Simulation summary

r2SCAN predicts that MgPd$_4$Pt$_2$ in #12 has a 450 nm reflectance of 64 %, a 550 nm reflectance of 69 %, a 633 nm reflectance of 72 % and a 650 nm reflectance of 72 %.